In the lab, Ga0.5Al0.5As (alloy, F-43m) shows a thermal conductivity of 11 W/(m K) (alloy). Calculations on ordered Ga0.5Al0.5As [I-42d] (temperature: 300) with Boltzmann equation in PET-MAD, on a structure that the potential relaxed and DFT didn't yield a mean lattice thermal conductivity at 300 K by the Boltzmann equation in a learned potential of 35.74 W/(m K), a lattice thermal conductivity in its best direction at 300 K by the Boltzmann equation in a learned potential of 36.19 W/(m K), a lattice thermal conductivity in its worst direction at 300 K by the Boltzmann equation in a learned potential of 34.83 W/(m K), a ratio of the best direction's lattice thermal conductivity to the worst's at 300 K by the Boltzmann equation in a learned potential of 1.04, a mean lattice thermal conductivity with one isotope of each element at 300 K by the Boltzmann equation in a learned potential of 36.22 W/(m K) and a mean width of the phonons, as a share of their frequency, at 300 K by the Boltzmann equation in a learned potential of 0.40 %.
As measured, Al2SiO5 (Pnma) has a thermal conductivity of 9.09 W/(m K) (sillimanite, polycrystal, 298 K). Calculations on sillimanite (Al2SiO5) (temperature: 300) with Boltzmann equation in PET-MAD, on a structure that the potential relaxed and DFT didn't yield a mean lattice thermal conductivity at 300 K by the Boltzmann equation in a learned potential of 17.69 W/(m K), a lattice thermal conductivity in its best direction at 300 K by the Boltzmann equation in a learned potential of 24.78 W/(m K), a lattice thermal conductivity in its worst direction at 300 K by the Boltzmann equation in a learned potential of 13.99 W/(m K), a ratio of the best direction's lattice thermal conductivity to the worst's at 300 K by the Boltzmann equation in a learned potential of 1.77, a mean lattice thermal conductivity with one isotope of each element at 300 K by the Boltzmann equation in a learned potential of 17.73 W/(m K) and a mean width of the phonons, as a share of their frequency, at 300 K by the Boltzmann equation in a learned potential of 0.86 %.